At the r2SCAN meta-GGA level, Ti₂Mn₂Rh₂GeSi (space group #115) shows a closest Rh–Si contact distance of 2.54 angstrom, a closest Ti–Mn contact distance of 2.54 angstrom, a closest Ti–Rh contact distance of 2.54 angstrom and a closest Mn–Ge contact distance of 2.57 angstrom. According to r2SCAN meta-GGA, KF2 (space group C2) has a nearest-neighbour spacing d(F–F) of 1.95 angstrom and a closest K–F contact distance of 2.61 angstrom. According to r2SCAN+rVV10, CsPbI₂Cl (space group #123) has a closest Pb–Cl contact distance of 2.80 angstrom, a closest Pb–I contact distance of 3.15 angstrom and a closest Cs–I contact distance of 4.22 angstrom. At the r2SCAN+rVV10 level, FrCuCl4 (space group C2/c) shows a closest Cu–Cl contact distance of 2.16 angstrom and a closest Fr–Cl contact distance of 3.55 angstrom. At the r2SCAN meta-GGA level, Tl₂PaW₃O₁₂ (space group #166) shows a closest W–O contact distance of 1.91 angstrom, a closest Pa–O contact distance of 2.18 angstrom and a closest Tl–O contact distance of 2.79 angstrom. According to r2SCAN meta-GGA, La₃FeIn₃Ge₂ (space group #189) has a closest Fe–In contact distance of 2.86 angstrom, a closest In–Ge contact distance of 2.97 angstrom and a closest La–Fe contact distance of 3.07 angstrom. At the r2SCAN+rVV10 level, Sr2OI2 (space group Ibam) shows a closest Sr–O contact distance of 2.37 angstrom and a closest Sr–I contact distance of 3.39 angstrom. According to r2SCAN meta-GGA, CsIrHF₆ (space group #1) has a closest H–F contact distance of 1.06 angstrom, a closest Ir–F contact distance of 1.88 angstrom and a closest Cs–F contact distance of 2.99 angstrom. According to r2SCAN meta-GGA, Hf₃Rh₂Ir (space group #164) has a closest Hf–Rh contact distance of 2.75 angstrom and a closest Hf–Ir contact distance of 2.82 angstrom. At the r2SCAN+U+rVV10 level, MnIn₂Cl₄ (space group #55) shows a closest Mn–Cl contact distance of 2.50 angstrom and a closest In–Cl contact distance of 2.97 angstrom. According to r2SCAN meta-GGA, La2Rh3PdSn4 (space group P-4m2) has a closest Rh–Sn contact distance of 2.58 angstrom, a closest Pd–Sn contact distance of 2.65 angstrom and a closest La–Rh contact distance of 3.47 angstrom. According to r2SCAN meta-GGA, Pb2HfO6 (space group P42/mnm) has a closest Hf–O contact distance of 2.08 angstrom and a closest Pb–O contact distance of 2.16 angstrom. At the r2SCAN meta-GGA level, Sm₃BeCrS₇ (space group #173) shows a closest Be–S contact distance of 2.10 angstrom, a closest Cr–S contact distance of 2.40 angstrom and a closest Sm–S contact distance of 2.72 angstrom. At the r2SCAN meta-GGA level, CaAg₂US₄ (space group #8) shows a closest U–S contact distance of 2.65 angstrom, a closest Ag–S contact distance of 2.73 angstrom and a closest Ca–S contact distance of 2.73 angstrom. According to r2SCAN meta-GGA, NbCo (space group R-3m) has a nearest-neighbour spacing d(Co–Co) of 2.41 angstrom, a closest Nb–Co contact distance of 2.53 angstrom and a nearest-neighbour spacing d(Nb–Nb) of 2.57 angstrom. At the r2SCAN meta-GGA level, BaSrAl₄ (space group #216) shows a nearest-neighbour spacing d(Al–Al) of 2.96 angstrom, a closest Ba–Al contact distance of 3.48 angstrom and a closest Sr–Al contact distance of 3.48 angstrom. According to r2SCAN meta-GGA, AgRh₂S₄ (space group #227) has a closest Rh–S contact distance of 2.37 angstrom and a closest Ag–S contact distance of 2.46 angstrom. At the r2SCAN meta-GGA level, AgGaO(SO4) (space group C2/c) shows a closest S–O contact distance of 1.48 angstrom, a closest Ga–O contact distance of 1.79 angstrom and a closest Ag–O contact distance of 2.30 angstrom. According to r2SCAN meta-GGA, Mg₃Ir₂Al₇ (space group #15) has a closest Ir–Al contact distance of 2.45 angstrom and a closest Mg–Ir contact distance of 2.65 angstrom. At the r2SCAN+rVV10 level, BaAu2P (space group I-4m2) shows a closest Au–P contact distance of 2.43 angstrom and a closest Ba–P contact distance of 3.32 angstrom. According to r2SCAN+rVV10, SrCaLa₂S₄ (space group #10) has a closest Ca–S contact distance of 2.88 angstrom, a closest La–S contact distance of 2.92 angstrom and a closest Sr–S contact distance of 2.94 angstrom. According to r2SCAN+U, silver cobalt oxide (space group #194) has a closest Co–O contact distance of 1.91 angstrom and a closest Ag–O contact distance of 2.10 angstrom. At the r2SCAN meta-GGA level, Sc2Ti (space group C2/m) shows a nearest-neighbour spacing d(Sc–Sc) of 3.02 angstrom, a nearest-neighbour spacing d(Ti–Ti) of 3.04 angstrom and a closest Sc–Ti contact distance of 3.05 angstrom. At the r2SCAN meta-GGA level, Re₅Co₂P₁₂ (space group #58) shows a closest Co–P contact distance of 2.14 angstrom, a nearest-neighbour spacing d(P–P) of 2.25 angstrom and a closest Re–P contact distance of 2.33 angstrom. According to r2SCAN meta-GGA, Ca₂YNbO₆ (space group #7) has a closest Nb–O contact distance of 1.97 angstrom, a closest Y–O contact distance of 2.20 angstrom and a closest Ca–O contact distance of 2.24 angstrom. According to r2SCAN+rVV10, Tl₃Nd₂SmSe₆ (space group #12) has a closest Sm–Se contact distance of 2.93 angstrom, a closest Nd–Se contact distance of 2.96 angstrom and a closest Tl–Se contact distance of 3.29 angstrom. At the r2SCAN+rVV10 level, Ba₃InBi₃ (space group #176) shows a closest In–Bi contact distance of 2.86 angstrom and a closest Ba–Bi contact distance of 3.46 angstrom. At the r2SCAN meta-GGA level, Y₂Mn₃RuSi₄ (space group #115) shows a closest Mn–Si contact distance of 2.40 angstrom, a closest Ru–Si contact distance of 2.40 angstrom, a nearest-neighbour spacing d(Si–Si) of 2.42 angstrom and a closest Y–Si contact distance of 3.07 angstrom. At the r2SCAN meta-GGA level, CoPt₅ (space group #65) shows a closest Co–Pt contact distance of 2.70 angstrom and a nearest-neighbour spacing d(Pt–Pt) of 2.71 angstrom. According to r2SCAN+U, Cs2RbPuF6 (space group Fm-3m) has a closest Pu–F contact distance of 2.28 angstrom, a closest Rb–F contact distance of 2.66 angstrom and a closest Cs–F contact distance of 3.49 angstrom. At the r2SCAN+rVV10 level, Rb₃Y₃HfS₈ (space group #166) shows a closest Hf–S contact distance of 2.58 angstrom, a closest Y–S contact distance of 2.72 angstrom and a closest Rb–S contact distance of 3.29 angstrom. At the r2SCAN meta-GGA level, Mg₅Pd₆Si (space group #65) shows a closest Pd–Si contact distance of 2.56 angstrom and a closest Mg–Pd contact distance of 2.63 angstrom.